compound & space group & theory & result \\
\hline
WYO$_4$ & Cmmm, orthorhombic & DFT (PBEsol) & volume of the unit cell 154.1 Å³; number of atoms in the cell 12 \\
ZnRu$_2$Ca$_2$ & Immm, orthorhombic & rev-vdW-DF2 & volume of the unit cell 206.4 Å³; number of atoms in the cell 10 \\
AgLiNd4O8 & Cmmm & DFT (r2SCAN) & volume of the unit cell 391.2 Å³; number of atoms in the cell 28 \\
ordered Cd$_{0.75}$Hg$_{0.25}$Se$_{0.625}$Te$_{0.375}$ & P3m1, trigonal & DFT (PBEsol) & volume of the unit cell (16 atoms) 487.7 Å³; volume per atom 30.48 Å³ \\
PbPdO2 & Imma & PET-OMat-S (machine-learned potential) & volume of the unit cell 252.3 Å³; number of atoms in the cell 16; volume per atom 15.77 Å³ \\
tritellurium dichloride & P2/c, monoclinic & r2SCAN+D4 & volume of the unit cell (10 atoms) 352.2 Å³; volume per atom 35.22 Å³ \\
LaCN$_2$Cl & P2$_1$/m, monoclinic & r2SCANh & volume of the unit cell (Z = 2) 160.2 Å³; volume per atom 16.02 Å³ \\
CsRbAg2SSe & Amm2 & PET-MAD-S 1.6+D3(BJ) (machine-learned potential) & volume of the unit cell 426.4 Å³; number of formula units Z 2 \\
PX-phase lead titanate & - & r2SCAN+U & volume of the unit cell 590.8 Å³; number of formula units Z 8; volume per atom 14.77 Å³ \\
HfCuY$_2$O$_6$ & P4/mmm, tetragonal & DFT (r2SCAN) & volume of the unit cell 133.8 Å³; number of atoms in the cell 10; volume per atom 13.38 Å³ \\
VCrO$_3$ & R3c, rhombohedral & PET-OMat-S (machine-learned potential) & volume of the unit cell (hexagonal axes) 316.1 Å³; number of formula units Z 6; volume per atom 10.54 Å³ \\
MgYCa & I4mm, tetragonal & DFT (r2SCAN) & volume of the unit cell (6 atoms) 193.6 Å³ \\
Y3MnNi5 & R-3 & DFT (PBE) & volume of the unit cell (hexagonal axes, 54 atoms) 908.3 Å³ \\
normal spinel magnesium orthotitanate & - & DFT (r2SCAN) & volume of the unit cell (Z = 8) 588.0 Å³ \\
AuGePSe & R3m, rhombohedral & hybrid DFT (HSE06) & volume of the unit cell (hexagonal axes, 12 atoms) 273.4 Å³ \\
fcc gallium & - & DFT (r2SCAN) & volume of the unit cell 71.31 Å³; number of atoms in the cell 4 \\
SnCu$_2$Pd$_2$ & C2/m, monoclinic & DFT (r2SCAN) & volume of the unit cell 147.5 Å³; number of formula units Z 2 \\
WVCa$_2$O$_6$ & I4/m, tetragonal & r2SCAN+U & volume of the unit cell (Z = 2) 232.4 Å³ \\
BiSnHgSb & I2$_1$2$_1$2$_1$, orthorhombic & PET-OMat-S (machine-learned potential) & volume of the unit cell (Z = 4) 612.9 Å³ \\
Pt$_5$La & P6/mmm, hexagonal & DFT (r2SCAN) & volume of the unit cell 112.2 Å³; number of atoms in the cell 6 \\
Cu$_2$Co$_{20}$FeMn & Amm2, orthorhombic & SevenNet-0 (machine-learned potential) & volume of the unit cell (Z = 2) 525.6 Å³ \\
ordered Sr$_{0.5}$Ca$_{0.5}$Co$_2$C$_2$ & I422, tetragonal & DFT (PBEsol) & volume of the unit cell 295.3 Å³; number of atoms in the cell 20 \\
Co$_4$Ca$_4$BCSi$_2$ & C2/m, monoclinic & HISS & volume of the unit cell 407.6 Å³; number of formula units Z 2 \\
InSc$_2$ & P6$_3$/mmc, hexagonal & SevenNet-0 (machine-learned potential) & volume of the unit cell (Z = 2) 140.2 Å³ \\